Simulation summary

La4Ga2N (space group C2/m) by r2SCAN meta-GGA => rigidity modulus 24.7 GPa, elastic modulus 64.0 GPa, Poisson's ratio 0.30, calculated density 6.32 g/cm^3, bulk modulus of elasticity 51.7 GPa, universal elastic anisotropy index 0.81